At the r²SCAN+D3(BJ) level, Bi2InO4F (C2/m) shows a min. optical phonon freq. at Γ (imag. as negative) of 57.34 cm⁻¹, a mean high-frequency relative permittivity of 5.397 and a long-wavelength index of refraction (isotropic average) of 2.323.
According to r²SCAN+U, CsCoInF6 (Imma) has a theoretical minimum direct band gap of 2.89 eV.
According to r²SCAN+U, In2CrF6 (P-1) has a maximum phonon frequency of 574 cm⁻¹, a frequency of the highest longitudinal optical (LO) mode at the Γ point of 574 cm⁻¹, a DOS-weighted average phonon frequency ωav of 237 cm⁻¹, a Debye temperature θD from the average phonon frequency of 455 K, a maximum phonon gap of 8 cm⁻¹ and an energy of zero-point lattice vibrations of 44.1 meV/atom.
According to r²SCAN, a HfTi2Nb4Mo(10-17) slab (R-3m) has a surface energy per unit area of 2.20 J m⁻².
At the r²SCAN level, half-Heusler VFeSb shows a V/N of 16.7 Å^3/atom.
According to HSE06, a Pm-on-Zn substitution (Pm(Zn)) in ZnSeO3 (zinc selenite) (Pnma) (remark: 4f levels left out) has a (+/-) charge transition level above the VBM of 3.33 eV and a (+/-) charge transition level below the CBM of 1.85 eV.
According to r²SCAN, Y3Mg2C (Cmmm) has a mean Y Bader volume of 21.0 Å^3, a mean Mg Bader volume of 29.4 Å^3 and a mean C Bader volume of 21.0 Å^3.
At the r²SCAN level, Pd3Au2In4 (C2/m) shows a bandwidth of hyperbolic dispersion of 0.00 eV and an interband ε2 averaged over 800–2500 nm of 45.
According to r²SCAN, Y3Zn2 (P4/mbm) has a mean Y Bader volume of 20.8 Å^3 and a mean Zn Bader volume of 32.1 Å^3.
According to HSE06, F on O's site in TaON (C2/m) (site 4i at 0.14 0 0.51) (remark: further charges may be stable) has a (+/0) charge transition level above the VBM of 3.36 eV and a (+/0) charge transition level below the CBM of 0.01 eV.
At the r²SCAN+rVV10 level, tetragonal AlInAs2(100) [zincblende (110)] deposited on InSe(0001) (P6_3/mmc) shows a work of separation of 0.207 J m⁻², a minimum interfacial distance of 3.44 Å and an interface dipole potential of 0.00201 eV.
At the r²SCAN with the RPA's correction level, ScPt5Si (P4/mmm) shows a mean formation energy of a set of vacancies (RPA-corrected) of 1.94 eV.
At the r²SCAN+rVV10 level, tetragonal Pd4Se(100) deposited on cubic ZnS(110) (remark: this method failed a lab check: work of separation) shows a work of separation of 1.77 J m⁻².
At the r²SCAN level, NaLiP2O6 (C2/c) shows a me* at 2° from c of 0.47 m0, an effective electron mass in the b direction of 0.54 m0 and an effective mass of conduction electrons along a direction inclined 2° to the reciprocal lattice vector a* of 0.67 m0.
At the HSE06 level, SrPtIn4 (Cmcm) shows a theoretical band gap of 0.00 eV.
When Li2BeSiO4 (Pc) is measured, the refractive index is 1.638 (liberite, at 589 nm, greatest principal value). At the r²SCAN level, liberite (lithium beryllium silicate) shows an ε_inf of 2.67, an ionic dielectric constant ε_ion of 3.46, a refractive index n of 1.63, a refractive index anisotropy (Δn) of 0.016, a sub-bandgap reflectance of 0.058 and an electronic polarisability of 5.99 Å³ per formula unit.
At the HSE06 + SOC level, hole transport in Cs3ZnH5 (I4/mcm) shows a thermopower S with 1e+18 carriers/cm³ at 600 K of 552 μV/K, a thermopower S with 1e+19 carriers/cm³ at 600 K of 355 μV/K, a thermopower S with 1e+20 carriers/cm³ at 600 K of 172 μV/K and a thermopower S with 1e+21 carriers/cm³ at 600 K of 57 μV/K.
According to HSE06+SOC, Ba2CaSb2 (P-3m1) (using the Ba2SrSb2 cell parameters) has a theoretical Eg^dir of 0.839 eV.
At the PBE0-1/3+SOC level, CsAuF6 (cesium hexafluoroaurate) (R-3m) (under biaxial strain of +1% in the (0001) plane, other dimensions fixed) shows a theoretical band gap of 6.47 eV.
At the r²SCAN + SOC level, hole transport in NaScCl4 (Pbcn) (remark: The holes are so heavy that they may hop rather than move in bands, which the calculation assumes) shows a max. power factor/τ (T = 600 K) of 6.5 ×10¹⁰ W/(m K² s) and a max. power factor/τ (T = 900 K) of 6.6 ×10¹⁰ W/(m K² s).
At the r²SCAN level, La2ZnPdO6 (P2_1/c) shows a crystal density of 7.27 g cm⁻³, an energy above the lowest-energy combination of other phases of -58 meV/atom and an atomisation energy per atom of 5.47 eV atom⁻¹.
At the r²SCAN level, LiRuO2 (Pnnm) shows a theoretical band gap of 0.00 eV.
According to r²SCAN, the (110) surface of Sr2AgAuO4 (C2/m) (ending in half a plane of SrAg over O) has a surface energy per unit area of 0.84 J m⁻².
At the rVV10 level, C7H4BrNS (P2_1) (remark: doubtful) shows a hole eff. mass (directional harmonic avg.) of 3.582 m0.
According to HSE06, the (10-10) surface plane of AgF (silver fluoride) (P6_3/mmc) (slab thickness = 13.2 Å) (remark: doubtful: it includes the strain energy of another functional's geometry) has a surface energy per unit area of 0.29 J m⁻².
At the r²SCAN level, Bi4Ti3O12 (Cc) (remark: signs depend on the cell's orientation) shows a piezoelectric constant e11 of -2.58 C/m², a piezoelectric constant e12 of -0.25 C/m², a piezoelectric constant e13 of -0.21 C/m², a piezoelectric constant e15 of 0.21 C/m², a piezoelectric constant e24 of 5.94 C/m² and a piezoelectric constant e26 of -1.25 C/m².
At the r²SCAN level, Os-189 Mossbauer data on AcOsH5 (Cmcm) shows an Os isomer shift relative to a ¹⁸⁹Ir source of 0.54 mm/s.
According to r²SCAN, Al3NbO4(PO4)2 (P2/c) has a self-trapping energy EST for electrons of 1.16 eV, a self-trapped electron level depth of 2.41 eV and an energy level below the CBM of an electron self-trapped on Nb of 2.41 eV.
According to LDA, TaZrInAl (P4mm) (remark: doubtful) has an average DOS within approximately ±0.2 eV of the Fermi level of 0.568 states/eV per atom and a Fermi velocity averaged over the Fermi surface of 3.873 10⁵ m/s.
At the r²SCAN level, MgNi4Ga3 (R-3m) shows a lattice constant a of 4.106 Å and a lattice constant c of 20.16 Å.
At the r²SCAN with hybrid band edges level, amorphous Zn0.7Sc0.3O1.15 on 4H-SiC (remark: a learned potential made the glass; this method failed a lab check: barrier for electrons) shows an electron barrier from 4H-SiC into Zn0.7Sc0.3O1.15 of -1.008 eV.
According to r²SCAN, Sr2Pt4In3Sb (P-4m2) has a crystal density of 10.1 g cm⁻³.